Q: What does PET-MAD-S 1.6 (machine-learned potential) give for antiperovskite Ca3PbO?
A: The unit cell volume (Z = 1) is 113.6 Å³.

Task: estimate the DFT (r2SCAN) result for PtAu2Zn (Cmm2).
Answer: unit cell volume (Z = 2) 127.3 Å³

Task: estimate the DFT-PBEsol result for YIn4 (P2_1/m).
Answer: unit cell volume (10 atoms) 242.0 Å³

Task: estimate the DFT (r2SCAN) result for silver gallium oxide (AgGaO2) (I-42d).
Answer: unit cell volume 216.3 Å³ and number of atoms in the cell 16

Q: What does DFT (r2SCAN) give for α-strontium metatantalate?
A: The unit cell volume (Z = 4) is 474.5 Å³.

Q: What does r2SCAN+U give for Na2Ni(CO3)2 (R-3)?
A: The unit cell volume (hexagonal axes) is 335.6 Å³ and the number of formula units Z is 3.

Task: estimate the HSE06+D3 result for Bi3Ga2IrO9 (P-1).
Answer: unit cell volume 423.9 Å³, number of atoms in the cell 30 and volume per atom 14.13 Å³

Task: estimate the DFT (r2SCAN) result for Y3Ru2Ge4 (C2/m).
Answer: unit cell volume 355.7 Å³, number of formula units Z 2 and volume per atom 19.76 Å³

Task: estimate the optPBE-vdW result for KCO2H (Cmcm).
Answer: unit cell volume (Z = 4) 281.2 Å³ and volume per atom 14.06 Å³

Task: estimate the PET-OMat-S (machine-learned potential) result for TaNbVN3 (P3m1).
Answer: unit cell volume (6 atoms) 61.69 Å³

Q: What does r2SCAN+D3(BJ) give for KH2I (Pmmn) (remark: doubtful)?
A: The unit cell volume (8 atoms) is 222.9 Å³ and the volume per atom is 27.86 Å³.

Q: What does DFT (r2SCAN) give for HfNiP (P-6m2)?
A: The unit cell volume is 42.99 Å³ and the number of atoms in the cell is 3.

Q: What does DFT (r2SCAN) give for Ti3Fe2In (P4/mmm)?
A: The unit cell volume is 92.82 Å³ and the number of formula units Z is 1.

Task: estimate the WC result for VC (P-6m2).
Answer: unit cell volume 18.32 Å³ and number of formula units Z 1

Task: estimate the DFT (r2SCAN) result for LaCoAl3Si (Pmma).
Answer: unit cell volume (12 atoms) 212.9 Å³

Q: What does DFT-PBE give for CrPAs (C2/m)?
A: The unit cell volume is 168.1 Å³, the number of formula units Z is 4 and the volume per atom is 14.01 Å³.

Task: estimate the Stillinger-Weber (force field) result for CdHgS2 (R3m).
Answer: unit cell volume (hexagonal axes) 299.8 Å³, number of formula units Z 3 and volume per atom 24.98 Å³

Q: What does PET-OMat-S (machine-learned potential) give for CsZnInP2 (C2/m)?
A: The unit cell volume is 583.2 Å³ and the number of atoms in the cell is 20.

Task: estimate the SevenNet-l3i5 (machine-learned potential) result for InGaAsN (I2_12_12_1).
Answer: unit cell volume (Z = 4) 304.7 Å³ and volume per atom 19.04 Å³

Task: estimate the DFT (r2SCAN) result for Co2RhO6 (P-31m).
Answer: unit cell volume 96.12 Å³, number of atoms in the cell 9 and volume per atom 10.68 Å³

Q: What does HISS+SOC give for In8As7Sb (P-4m2)?
A: The unit cell volume (16 atoms) is 457.8 Å³.

Task: estimate the DFT-PBEsol result for elpasolite cesium silver indium chloride.
Answer: unit cell volume (40 atoms) 1119 Å³

Q: What does DFT-PBEsol give for double perovskite barium calcium tungstate (Fm-3m)?
A: The unit cell volume is 585.6 Å³ and the number of atoms in the cell is 40.

Task: estimate the MACE-MPA-0 (machine-learned potential) result for B3 aluminum phosphide.
Answer: unit cell volume 165.4 Å³ and number of atoms in the cell 8